Simulation summary

[PBEsol] Ti3Cr2Ge3 (P6_3/mcm): pressure coefficient of the highest zone-center phonon frequency = 3.05 cm⁻¹ per GPa, Gruneisen parameter of the highest-frequency Gamma-point phonon = 1.58, pressure derivative of the highest Raman-active phonon frequency = 2.94 cm⁻¹ per GPa, minimum Grüneisen parameter of zone-center modes above 50 cm⁻¹ = 0.91, bulk modulus B under hydrostatic conditions = 173 GPa, highest Γ-point phonon frequency without LO–TO splitting = 336 1/cm